Calculated properties

At the DFT (r2SCAN) level, ordered InP0.4Sb0.6 [Imm2, orthorhombic] shows a cell volume (20 atoms) of 621.9 Å³ and a volume per atom of 31.09 Å³.
According to DFT (r2SCAN), Pt12Cu3Ga [P4/mmm] has a unit cell volume of 232.8 Å³, a number of atoms in the cell of 16 and a volume per atom of 14.55 Å³.
At the DFT (r2SCAN) level, MgZn2O3 [P63mc, hexagonal] shows a volume of the conventional unit cell (Z = 2) of 141.7 Å³.
At the DFT (r2SCAN) level, Zr2NbMo3 [R-3m, rhombohedral] shows a unit cell volume (hexagonal axes, 18 atoms) of 336.8 Å³.
According to DFT (PBEsol), BaCaAu2Zn2 [P-3m1, trigonal] has a cell volume (6 atoms) of 142.0 Å³.
At the SevenNet-l3i5 (machine-learned potential) level, RbK2P [Pm-3m, cubic] shows a conventional cell volume (Z = 4) of 647.6 Å³.
According to hybrid DFT (HSE06), NiAs-type titanium(II) telluride [P63/mmc, hexagonal] has a unit cell volume (Z = 2) of 82.49 Å³.
According to BLYP, ZrCo6Si6 [P6/mmm, hexagonal] has a unit cell volume (13 atoms) of 165.3 Å³.
At the DFT (r2SCAN) level, Cd3ZnSe4 [C2/m, monoclinic] shows a unit cell volume of 355.2 Å³ and a number of formula units Z of 2.
According to B3LYP, full-Heusler Co2MnSn has a unit cell volume (Z = 4) of 239.8 Å³.
At the r2SCANh level, Bi4Ge5O14(BO3)F [Pm] shows a unit cell volume of 408.8 Å³ and a number of formula units Z of 1.
At the PET-MAD-S 1.6 (machine-learned potential) level, KLaAl2Ge2 [Pmm2, orthorhombic] shows a unit-cell volume of 150.5 Å³, a number of formula units Z of 1 and a volume per atom of 25.09 Å³.
At the DFT (r2SCAN) level, YbAuIn [P-62m] shows a volume of the unit cell of 207.1 Å³ and a number of atoms in the cell of 9.
At the hybrid DFT (HSE06) level, RbAgC2 [P42/mmc, tetragonal] shows a cell volume (Z = 2) of 226.9 Å³ and a volume per atom of 28.36 Å³.
At the rev-vdW-DF2 level, Rb2TaSCl5 [I4mm, tetragonal] shows a unit cell volume of 500.6 Å³ and a number of formula units Z of 2.
According to PET-OMAD-S (machine-learned potential), GaAl5P5As [Cm, monoclinic] has a cell volume V (24 atoms) of 499.0 Å³ and a volume per atom of 20.79 Å³.
According to hybrid DFT (HSE06), LuHfO2N [P3m1, trigonal] has a conventional cell volume (Z = 1) of 61.70 Å³.
According to DFT (PBEsol), Nb2WB6 [R-3m, rhombohedral] has a unit cell volume (hexagonal axes, 27 atoms) of 241.4 Å³.
At the r2SCAN+U level, KNaCrO4 [Imma, orthorhombic] shows a volume of the unit cell of 400.7 Å³, a number of formula units Z of 4 and a volume per atom of 14.31 Å³.
At the DFT (PBEsol) level, V3TaNb2C6 [P-6, hexagonal] shows a unit cell volume (12 atoms) of 132.5 Å³.
At the DFT (r2SCAN) level, Ni2PtCu [I-4m2, tetragonal] shows a volume of the unit cell of 96.64 Å³ and a number of formula units Z of 2.
According to SevenNet-l3i5 (machine-learned potential), aluminum orthotantalate [Cmcm, orthorhombic] has a cell volume V of 294.0 Å³ and a number of atoms in the cell of 24.
According to DFT (PBE), TaNbC2 [P4/mmm, tetragonal] has a unit cell volume of 44.97 Å³, a number of formula units Z of 1 and a volume per atom of 11.24 Å³.
At the HSEsol level, Tl4SiS4 [Cc, monoclinic] shows a volume of the conventional unit cell (Z = 4) of 982.1 Å³ and a volume per atom of 27.28 Å³.